DFT results

crystal; symmetry; system; functional; remark; result; observed
MoAuN2; P6_3/mmc; (11-20) face; DFT-PBEsol; -; WF 4.15 eV; -
Pt3NiZr4Ge4; Pm; -; DFT-PBEsol; doubtful: the average over energy may be far from the value at the Fermi level itself, and can even change the other way; D(E) averaged from about 0.4 eV below to about 0.4 eV above E_F 0.332 states/eV per atom; -
PbH3SBr3; Cm; -; r²SCAN+rVV10; -; "number of electrons in occupied 6s states per Pb atom 2.0; centre of gravity of the occupied Pb 6s states with respect to the top of the valence band -6.48 eV; number of electrons in occupied 6p states per Pb atom 1.4; number of electrons in occupied 1s states per H atom 0.6; centre of gravity of the occupied H 1s states with respect to the top of the valence band -6.50 eV; number of electrons in occupied 3p states per S atom 4.0"; -
Sn5AuTe4; I4/mmm; -; r²SCAN+rVV10; -; "abs. cross section per particle volume (small sphere in water, 400–700 nm) 11 μm²/μm³; abs. cross section per particle volume (small sphere in water, 700–1350 nm) 2.5 μm²/μm³"; -
Bi4AuPd5; I4; -; DFT-r2SCAN; -; "unscreened plasma frequency 4.40 eV; RMS Fermi velocity 6.24 ×10⁵ m/s; λ × ρ_0 16.9 ×10⁻¹⁶ Ω m²; minimum plasma energy ħω_p 4.40 eV; maximum plasma frequency 4.42 eV; figure of merit ρλ along the optimal transport axis 16.0 ×10⁻¹⁶ Ω m²"; -
GaVTaC; P6_3mc; -; DFT-r2SCAN; -; "bare Drude plasma energy 4.09 eV; lowest principal unscreened plasma frequency 2.75 eV; lowest plasmon energy ħω_pl 20.29 eV; percentage of solar radiation absorbed by an opaque slab 47 %; visible light transmittance of a 10 nm film 24 %; width of the hyperbolic frequency range 0.00 eV"; -
CaRuO3; I4/mcm; -; DFT-HSE06; -; computed bandgap 0.00 eV; CaRuO3 (Pnma): band gap = 0 eV (a metal, no gap)
ZnMgNaKP2; Pmm2; -; DFT-PBEsol; doubtful; "mean high-frequency relative permittivity 7.819; static refractive index n(0) averaged over directions 2.796"; -